Computed values

CsMnSbS₃ [No. 63] was studied in r2SCAN+rVV10, where its electron effective mass m_e* along the c direction equals 0.068 m₀, its m_e* along a equals 11 m₀ and its m_e*[010] equals 33 m₀.
Within DFT (r2SCAN), Sr4Y3F17 [P1] is found to have a mean Bader atomic volume of strontium of 16.0 Å3, a mean Bader atomic volume of yttrium of 11.4 Å3 and a mean Bader atomic volume of fluorine of 13.3 Å3.
Within revTPSS, VWRhPt [Pmmm] is found to have a calculated VBM–CBM gap of 0.00 eV.
Within PET-OMat-S (machine-learned potential), Hf3RhCo4Ir4 [P2/m] is found to have a mean atomic volume of 14.4 Å³/atom.
Within hybrid DFT (HSE06), interstitial O in alpha-Bi2O3 [P21/c] is found to have a trap level E_t − E_v (+2/0) of 0.76 eV, a trap depth E_c − E_t (+2/0) of 2.61 eV, a trap level E_t − E_v (0/−2) of 1.28 eV and a trap depth E_c − E_t (0/−2) of 2.09 eV.
A neutral missing Rb atom (10-fold site) in Rb₂As₃ [No. 69] (30-atom cell) was studied in DFT (r2SCAN), where its average outward displacement of the defect's nearest neighbors equals 0.046 Å and its maximum change in position of a host atom equals 0.151 Å.
Within DFT (r2SCAN), AgGaSeS [No. 9] (remark: signs depend on the cell's orientation) is found to have a piezoelectric constant d11 of -1.9 pC/N, a piezoelectric constant d12 of 1.1 pC/N, a piezoelectric constant d13 of -0.2 pC/N, a piezoelectric constant d15 of -11.9 pC/N, a piezoelectric constant d24 of 14.9 pC/N and a piezoelectric constant d26 of 7.7 pC/N.
Pt₂B [No. 58] (at 4 GPa) was studied in vdW-DF-cx, where its calculated VBM–CBM gap equals 0.00 eV.
FeNi [No. 51] was studied in DFT (r2SCAN), where its formation energy per atom equals -0.06 eV per atom.
YAu₂Al [No. 194] was studied in DFT (r2SCAN), where its DOS at E_F with SOC equals 0.46 per eV per atom.
Within DFT (r2SCAN), K₂NaMnH₆ [No. 225] is found to have a cohesive energy (E_coh) of 2.23 eV per atom.
A missing Te atom in CuCdAlTe₃ [No. 8] (site 2a at 0.83 0 0.61, in the growth that favours it most) was studied in r2SCAN+rVV10 with HSE06 band edges (remark: further charges may be stable), where its formation energy (charge +2, Fermi level at VBM) equals 2.52 eV, its formation energy (charge +1, Fermi level at VBM) equals 3.18 eV, its formation energy (charge 0, Fermi level at VBM) equals 2.49 eV, its formation energy (charge -1, Fermi level at VBM) equals 3.56 eV, its formation energy (charge -2, Fermi level at VBM) equals 4.58 eV and its formation energy (charge -3, Fermi level at VBM) equals 6.83 eV.